formula	symmetry	system	method	binding energy Eb of one inserted F atom [eV]	change in cell volume induced by one extra fluorine atom [Å³]	change in the cell's net magnetic moment due to a single fluorine interstitial [μB]
monoclinic palladium telluride (Pd3Te4)	C2/m	interstitial F atom	r2SCAN	1.64	12.1	0.00